Calculated properties

rhombohedral ZnGeO3 (space group R32, #155) | SevenNet-l3i5 (machine-learned potential) | volume of the conventional unit cell (hexagonal axes) 307.4 Å³ | number of atoms in the cell 30